Calculated properties

compound & symmetry & functional & unit cell volume [Å³] & number of atoms in the cell \\
\hline
LaLuO3 & P3m1 & GGA-PBEsol & 71.54 & 5 \\